Simulation summary

According to r2SCAN meta-GGA, LiLaSn2 (Cmcm) has a cell volume V (16 atoms) of 405.1 Å³.
At the r2SCAN meta-GGA level, ZnMnO2 (P3m1) shows a cell volume V of 49.48 Å³ and a number of formula units Z of 1.
At the r2SCAN+SOC level, MgRh2Al (P4/mmm) shows a cell volume of 55.62 Å³ and a number of atoms in the cell of 4.
According to LAK, P2Se5 (P21/c) has a unit-cell volume (Z = 4) of 842.0 Å³.
According to DFT (PBE), Al2AsSb (R3m) has a cell volume (hexagonal axes) of 322.0 Å³ and a number of formula units Z of 3.
According to r2SCAN+D3(BJ), AsP3Te6 (Pm) (remark: doubtful: the cells may differ in a second way, such as a distortion that only some of them made, so their differences needn't come from the stated change) has a volume of the unit cell (Z = 1) of 271.8 Å³.
At the DFT (PBEsol) level, Ti2CrIr (Fm-3m) shows a volume of the conventional unit cell (16 atoms) of 222.3 Å³.
At the BLYP level, Ag3Au3TaNbS8 (C222) shows a cell volume V (Z = 2) of 986.8 Å³.
According to PET-OMat-S+D3(BJ) (machine-learned potential), BaSrTi2O6 (Pmm2) (remark: doubtful: the cell's symmetry or starting geometry may have kept it from a lower structure) has a volume of the conventional unit cell (10 atoms) of 125.4 Å³.
According to r2SCAN meta-GGA, NaBeAsO4 (I-4) has a unit cell volume (14 atoms) of 168.4 Å³.
At the DFT (PBEsol) level, Ga10AlInSb8As4 (P1) shows a conventional cell volume of 648.7 Å³ and a number of formula units Z of 1.
According to MS1, Ca5MgSe6 (P-62m) has a unit-cell volume of 377.3 Å³ and a number of atoms in the cell of 12.
According to r2SCAN+rVV10+SOC, BaCaS2 (P63/mmc) has a unit cell volume (8 atoms) of 217.1 Å³.
At the r2SCAN meta-GGA level, PbHf2Ge9O24 (P-31m) shows a volume of the conventional unit cell (Z = 1) of 364.7 Å³.
According to r2SCAN meta-GGA, Sr2PbZrO6 (P21/c) has a conventional cell volume of 285.2 Å³ and a number of atoms in the cell of 20.
According to DFT (PBE), Y2WO6 (P-42_1m) has a cell volume of 243.4 Å³ and a number of formula units Z of 2.
According to PET-OMAD-S (machine-learned potential), SrCaY4O8 (Amm2) has a unit-cell volume (28 atoms) of 397.6 Å³.
According to DFT (PBEsol), Co4Ni (Immm) has a unit-cell volume (10 atoms) of 103.6 Å³.
According to MACE-MPA-0 (machine-learned potential), Zn3Sb2P4 (P-43m) has a unit cell volume (9 atoms) of 215.5 Å³.
According to r2SCAN+rVV10, Co2TcTe4 (C2/m) has a volume of the unit cell of 327.9 Å³, a number of formula units Z of 2 and a volume per atom of 23.42 Å³.
According to r2SCAN meta-GGA, SrScCoRuAg (Pmc21) has a unit-cell volume (Z = 2) of 208.1 Å³ and a volume per atom of 20.81 Å³.
At the PET-OMat-S (machine-learned potential) level, MgTiNi (P4/nmm) shows a unit cell volume of 95.14 Å³ and a number of atoms in the cell of 6.
According to r2SCAN meta-GGA, Ta4AuC2As (P-6m2) has a volume of the conventional unit cell of 115.9 Å³ and a number of formula units Z of 1.
At the r2SCAN+rVV10 level, PbLuMn2Te8 (P4mm) shows a conventional cell volume (Z = 1) of 374.6 Å³.